compound  space group  system  method  remark  result  experiment
hcp Li  -  -  GGA-PBEsol  doubtful: the k-mesh, or the interpolation on it, may be too coarse  lattice constant a 3.033 Å; lattice constant c 5.078 Å; mean distance to the nearest neighbour 3.033 Å; shortest distance from Li to its first shell of neighbours 3.033 Å; longest distance from Li to its first shell of neighbours 3.084 Å  a = 3.111 Å (alpha, hcp (Mg type), below 72 K)
SrCa2Bi2  Pnma  -  r2SCANh  -  formation energy -1.1 eV/atom  -
Cs2AgHgBr6  I4/mmm  -  r2SCAN with the coupling to phonons  -  Sommerfeld coefficient γ in r2SCAN 17.02 mJ/(mol K²)  -
Ta3C2  R-3m  -  r²SCAN  -  phonon-limited resistivity at 300 K along the best direction in r2SCAN 9.53 μΩ cm; ratio of the highest to the lowest resistivity by direction in r2SCAN 2; phonon-limited resistivity at 77 K by Ziman's formula in r2SCAN 1.78 μΩ cm; rise of the phonon-limited resistivity with temperature at 300 K in r2SCAN 0.426 % per K; Drude lifetime of the electrons at 300 K 12.1 fs; plasma energy in r2SCAN 5.31 eV  -
BaThTi2O6  P-1  -  r2SCAN+U  -  density 7.15 g/cm³  -
RbBiO₂  No. 15  -  r²SCAN  -  computed band gap 2.4 eV  -
Ca₃H₄Br₂  No. 139  -  r2SCAN+rVV10  -  electrons' least distance to the next band, among the states near their edge 1.77 eV; holes' least distance to the next band, among the states near their edge 1.00 eV; mean mass of the heavier carrier 1.90 mₑ; ratio of the heavier carrier's mean mass to the lighter one's 2.24  -
Cs₃ScI₆  No. 225  -  r2SCAN+rVV10  -  density 3.85 g/cm³; energy above competing phases 97 meV/atom; cohesive energy 3.12 eV/atom  -
ZrTi3C4  Pm-3m  -  MS2  doubtful: it includes the strain energy of another functional's geometry  energy of mixing from ZrC and TiC in the Fm-3m structure 84.72 meV/atom  -
NiAs-type CrSb  -  (11-20) slab, 5.9 Å slab  GGA-PBEsol  -  density of states within about 0.2 eV of the Fermi level 0.603 states/eV per atom; spin polarisation near the Fermi level 42.86 %; largest spin moment on one atom 3.266 μB  -
LiMn5Au3  C2  -  r²SCAN  -  density 10.35 g/cm³; energy above competing phases 26 meV/atom; cohesive energy 3.45 eV/atom; states at Fermi level 0.29 per eV per atom  -
Cs₃Sb₂I₇Br₂  No. 5  -  r²SCAN  -  computed least direct gap 1.30 eV  -
ZrTiN  Pmn21  -  PET-OMat-S (machine-learned potential)  -  formation energy -1.3 eV/atom  -
GdNiC₂  No. 38  -  LDA  -  formation energy -0.4 eV/atom  -
Ta₃ReS₆  No. 182  -  r²SCAN  -  volume 17 Å³/atom  -
NaMnF₄  No. 14  -  r2SCAN+rVV10  -  density 3.39 g/cm³; energy above competing phases -25 meV/atom; cohesive energy 4.34 eV/atom  -